DFT results

r2SCAN gives Bi1 Na1 O6 Zr2 (space group R3, No. 146) a unit-cell volume (hexagonal axes, 30 atoms) of 409.9 Å³.
HSE06 predicts that Mo7 Ni2 Rh1 (space group P3m1, No. 156) has a volume of the unit cell of 143.9 Å³ and a number of formula units Z of 1.